Simulation summary

When YSe(100) on a LuN(100) substrate is calculated with r2SCAN+rVV10 (remark: this method failed a lab check: work of separation), the separation work is 0.90 J/m². When Ce(001) on KBr(110) (rock salt structure) is calculated with r2SCAN+rVV10 (remark: this method failed a lab check: a work of adhesion's change between two substrates), the ideal work of separation (W_sep) is 0.36 J/m², the W_ad (capped at 2γ_metal) is 0.36 J/m² and the wetting angle is 139 °. When Ir(100) on an ErSb(100) substrate is calculated with r2SCAN+rVV10, the separation work is 3.45 J/m², the shortest interatomic distance across the interface is 2.63 Å and the contact potential V_c is 1.58 eV. When Cr(110) in contact with anatase-type TiO₂(101) is calculated with r2SCAN+rVV10 (remark: this method failed a lab check: a work of adhesion's change between two substrates), the ideal work of separation (W_sep) is 1.75 J/m², the W_ad (capped at 2γ_metal) is 1.75 J/m² and the wetting angle is 116 °.